We ran r2SCAN+U on MnP<sub>4</sub>O<sub>12</sub> (space group P2<sub>1</sub>, No. 4) and found that its saturation magnetic polarisation J<sub>s</sub> is 0.15 T.

When the Sr-Mg-Ir compound SrMgIr (space group Pnma, No. 62) is calculated with r²SCAN, the imaginary part of the dielectric constant due to interband transitions at 3 eV is 11 and the imaginary part of the dielectric constant due to interband transitions at 5 eV is 4.3.

We ran r²SCAN on the Cu-Ag compound Cu<sub>4</sub>Ag (space group P4/nmm, No. 129) and found that its resistivity × MFP, worst axis is 8.95 ×10⁻¹⁶ Ω m².

When β-Cu<sub>3</sub>Sb is calculated with r²SCAN, the crystal density is 8.84 g/cm³, the decomposition energy (negative if stable) is 210 meV atom⁻¹, the energy of cohesion is 3.35 eV atom⁻¹ and the total density of states (TDOS) at E<sub>F</sub> is 0.26 per eV per atom.

We ran r2SCAN with spin–orbit coupling on conduction electrons in BiBO<sub>3</sub> (space group P2<sub>1</sub>/c, No. 14) and found that its thermoelectric power at room temperature and a carrier density of 1e+18 cm⁻³ is -725 μV/K, its thermoelectric power at room temperature and a carrier density of 1e+19 cm⁻³ is -527 μV/K, its thermoelectric power at room temperature and a carrier density of 1e+20 cm⁻³ is -332 μV/K and its thermoelectric power at room temperature and a carrier density of 1e+21 cm⁻³ is -153 μV/K.

When the iron gallium nitride FeGaN<sub>2</sub> (space group P3m1, No. 156) is calculated with r²SCAN, the crystal density is 5.60 g/cm³, the decomposition energy (negative if stable) is 65 meV atom⁻¹ and the energy of cohesion is 4.61 eV atom⁻¹.

We ran HSE06 on AgFrCl₂ (space group Cmcm, #63) and found that its calculated energy gap is 3.68 eV.

We ran r2SCAN+rVV10 shifted to the HSE06 gap on ReRb<sub>2</sub>I<sub>2</sub>Cl<sub>4</sub> (space group C2/m, No. 12) and found that its optical absorption edge at 1 μm⁻¹ (direct transitions only) is 2.94 eV, its calculated absorption onset energy minus bandgap is 0.11 eV, its optical absorption edge at 10 μm⁻¹ (direct transitions only) is 2.98 eV, its optical absorption coefficient for vertical transitions at a wavelength of 589 nm is 0.00 per μm and its ideal solar conversion efficiency of a 0.5 micron thick PV cell without phonon-assisted absorption is 4.4 %.

When Ca<sub>4</sub>DyO<sub>10</sub>B<sub>3</sub> (space group Cm, No. 8) is calculated with r²SCAN (remark: signs depend on the cell's orientation), the piezoelectric charge constant (d<sub>31</sub>) is 2.5 pC/N, the piezoelectric charge constant (d<sub>32</sub>) is 3.3 pC/N, the piezoelectric charge constant (d<sub>33</sub>) is -3.6 pC/N and the piezoelectric charge constant (d<sub>35</sub>) is -2.2 pC/N.

We ran r²SCAN on Bi<sub>2</sub>TeO<sub>6</sub> (space group Cmce, No. 64) and found that its electron effective mass m* is 0.48 m0.

When antiperovskite TlY<sub>3</sub>C (space group Pm-3m, No. 221) is calculated with PBEsol, the K<sub>0</sub> is 84 GPa.

When indium tin zinc oxide glass (In<sub>0.37</sub>Sn<sub>0.34</sub>Zn<sub>0.29</sub>O<sub>1.525</sub>) is calculated with r2SCAN+rVV10 (remark: a learned potential made the glass), the dielectric constant (electronic part) is 4.37 and the static permittivity ε<sub>s</sub> is 15.2.

When B11 AuTi (space group P4/nmm, No. 129) is calculated with PBEsol, the optical reflectance for 589 nm light is 58.09 %, the n(589 nm) is 3.534, the k at 589 nm is 3.629, the n(193 nm) is 1.241 and the k at 193 nm is 2.254.

When the lanthanum nickel zinc germanide La<sub>2</sub>Ni<sub>4</sub>ZnGe<sub>3</sub> (space group P4mm, No. 99) is calculated with r²SCAN, the atomic volume is 17.4 Å3/atom.

When KAgMnI4 (space group I-4) is calculated with r2SCAN+U+rVV10, the total magnetic moment per atom is 0.00 μB per atom.

When conduction electrons in Ca<sub>4</sub>SbPO (space group I4mm, No. 107) is calculated with r2SCAN with spin–orbit coupling, the maximum PF/τ at room temperature is 2.9 ×10¹⁰ W/(m K² s) and the maximum PF/τ at 900 K is 17 ×10¹⁰ W/(m K² s).